CeOs2 (Fd-3m) | DFT-r2SCAN | density 15.81 g/cm³ | energy above competing phases 15 meV/atom | cohesive energy 6.96 eV/atom | states at Fermi level 0.90 per eV per atom